Simulation summary

ThSbTe (P4/nmm)
functional: PBEsol, harmonic
vibrational entropy at 298 K (PBEsol): 133.8 J/(mol K)
lowest cell-doubling zone-boundary phonon frequency from PBEsol (imaginary frequencies given as negative): 29 cm^-1
PBEsol wavenumber of the highest mode at q = 0 with no LO-TO correction: 154 cm^-1
PBEsol mean phonon frequency ⟨ω⟩: 102 cm^-1
ZPE (PBEsol): 18.9 meV/atom
ratio of upper to lower edge frequency of the lowest phonon band gap (PBEsol, 1 if no gap): 1